Ta₄Re (R-3m) | HSE03 | volume of the conventional unit cell (hexagonal axes) 257.9 Å³ | number of formula units Z 3
HfZrCoRh (F-43m) | r²SCAN | unit cell volume (16 atoms) 271.5 Å³
LiNiP₃O₉ (R3) | MACE-MPA-0 (machine-learned potential) | unit cell volume (hexagonal axes, 42 atoms) 603.4 Å³
Ba₂Cu₃Ge₅ (Ibam) | r²SCAN | unit-cell volume (40 atoms) 817.2 Å³
Al6AsS4 (Cmcm) | r²SCAN | volume of the conventional unit cell 841.8 Å³ | number of atoms in the cell 44
Fr3KBr4 (Cmmm) | HSE | volume of the conventional unit cell 780.8 Å³ | number of formula units Z 2
YTa₂N₄ (Cmcm) | r²SCAN | unit cell volume 326.8 Å³ | number of atoms in the cell 28 | volume per atom 11.67 Å³
D019 Ti₃Sn (P6₃/mmc) | GGA-PBE | cell volume V 146.5 Å³ | number of atoms in the cell 8
fct FePt | GGA-PBEsol | cell volume (2 atoms) 26.82 Å³
Au₂Zn₃ (P-3m1) | GGA-PBEsol | cell volume V (Z = 1) 84.50 Å³
V₂WO₈ (P1) | PET-OMat-S (machine-learned potential) | unit cell volume (11 atoms) 147.0 Å³
Cd₃Mg₂Cu₂As₄ (P-3m1) | GGA-PBEsol | unit-cell volume (11 atoms) 215.2 Å³ | volume per atom 19.56 Å³
CsIF2 (P63/mmc) | WC | conventional cell volume (8 atoms) 264.3 Å³ | volume per atom 33.03 Å³
BaAl₄ (I4/mmm) | vdW-DF-C09 | unit cell volume 232.5 Å³ | number of formula units Z 2 | volume per atom 23.25 Å³
RaF₂ (Fm-3m) | r2SCAN-L | cell volume 259.1 Å³ | number of formula units Z 4 | volume per atom 21.59 Å³
Cs₂TlSb (Imm2) | PET-MAD-S 1.6 (machine-learned potential) | cell volume V (8 atoms) 356.6 Å³
LaYS₃ (Cmcm) | GGA-PBEsol | conventional cell volume 471.8 Å³ | number of atoms in the cell 20 | volume per atom 23.59 Å³
Fe₃Ni₆Ga (Cmmm) | r²SCAN | unit cell volume 447.2 Å³ | number of atoms in the cell 40 | volume per atom 11.18 Å³
BaAu₂SnS₄ (C222₁) | GGA-PBE | volume of the unit cell 859.2 Å³ | number of atoms in the cell 32
AgMnSbO₄F₂ (P2₁/c) | r2SCAN+U+rVV10 | unit-cell volume (36 atoms) 431.6 Å³
Mg₄Au₈Al₃Si (Pm-3m) | r²SCAN | cell volume (Z = 1) 266.9 Å³
Hg₅Bi₂ (R-3m) | r2SCAN+D4 | cell volume V (hexagonal axes, Z = 3) 559.9 Å³
NbS (P-6m2) | r²SCAN | unit cell volume (Z = 1) 31.26 Å³ | volume per atom 15.63 Å³
Zr₃Sn (Pm-3m) | rSCAN | volume of the unit cell 88.68 Å³ | number of atoms in the cell 4